Computed values

| Formula | Space group | Case | experimental value | Method | Remark | Result |
|---|---|---|---|---|---|---|
| rock-salt barium oxide | Fm3̄m | (1 0 0) facet | BaO (Fm-3m): surface ionisation energy 5 eV (photoemission threshold) | r2SCAN+rVV10 | - | surface ionization potential 3.23 eV |
| Al20 Ca1 Cr2 | Fd3̄m | - | - | DFT-r2SCAN | - | average Ca Bader charge 1.25 e; average Cr Bader charge -1.50 e; average Al Bader charge 0.09 e |
| Al8 As3 P5 | Amm2 | Amm2 order with 54% unlike pairs | - | DFT-r2SCAN | - | E_f -0.70 eV atom⁻¹ |
| Ca2 Sc1 Te4 Y1 | P2/m | - | - | r2SCAN+rVV10 | - | Sc–Te nearest-neighbor distance 3.00 Å; Y–Te nearest-neighbor distance 3.06 Å; Ca–Te nearest-neighbor distance 3.09 Å |
| In1 O6 Ru1 Sb1 | P4₂nm | - | - | DFT-r2SCAN | - | rigidity modulus 97.7 GPa; elastic modulus 255 GPa; transverse contraction ratio 0.30; crystallographic density D_x 6.84 g/cm^3; B 212 GPa; universal anisotropy index A^U 1.7 |
| Ba12 Ga3 O4 | Im3̄ | (1 1 0) facet, terminated by 2 Ba over Ba | - | r2SCAN+rVV10 | - | E_vac − E_F 2.18 eV |
| Be1 Cu1 La1 S7 Si2 | P3₁ | - | - | DFT-HSE06 | - | computed smallest direct band-gap energy E_g,dir 2.60 eV |
| C₅H₄BF₃N₂O₃ | Pca2₁ | - | - | r2SCAN+rVV10 | - | hull distance 459 meV/atom; cohesive energy 4.94 eV atom⁻¹; crystallographic density D_x 1.79 g/cm^3 |
| Sn3SiO8 | I-42m | on the lattice of Zr3SiO8 | - | vdW-DF2 | - | electron band mass 0.10 m_0 |
| SrMg2PtZn | I4mm | - | - | DFT-r2SCAN | - | absolute value of eQV_zz/h at the magnesium nucleus 5.20 MHz; highest ν_NQR(Mg) 1.45 MHz; electric field gradient V_zz at Zn -6.50 ×10²¹ V/m²; zinc electric field gradient (EFG) asymmetry parameter 0.00; absolute value of eQV_zz/h at the zinc nucleus 19.2 MHz; highest ν_NQR(Zn) 5.76 MHz |
| Hf1 Mg4 N4 | Pbcn | no spin | - | DFT-r2SCAN | - | E_f -1.00 eV atom⁻¹ |
| C2 Ge1 S3 Y6 | C2/m | - | - | DFT-r2SCAN | - | occupied C 2p band center relative to the Fermi level -1.46 eV; occupation n_3p per S atom 4.7; occupied S 3p band center relative to the Fermi level -4.13 eV |
| non-crystalline (Ta₂O₅)₀.₅₂(La₂O₃)₀.₄₈ | - | - | - | r2SCAN+rVV10 | a learned potential made the glass | dens. 7.339 g/cm^3; Young's modulus E 86.980 GPa; mean number of nearest neighbours around a cation 6.662; mean bond length 2.269 Å; energy of formation -3.437 eV atom⁻¹ |
| Zr6FeIn2 | P-62m | - | - | DFT-HSE06 | - | bulk modulus 105 GPa |
| zinc-blende ZnS | F-43m | - | band gap 3.84 eV (β, zincblende) | DFT-HSE06 | - | computed band gap 3.43 eV |
| Ba2 Hf1 S2 Se2 | I4/mmm | hole carriers | - | HSE06 + SOC | - | highest power factor normalised by the relaxation time at room temperature 14 ×10¹⁰ W/(m K² s); highest power factor normalised by the relaxation time at 600 K 32 ×10¹⁰ W/(m K² s); highest power factor normalised by the relaxation time at 900 K 42 ×10¹⁰ W/(m K² s) |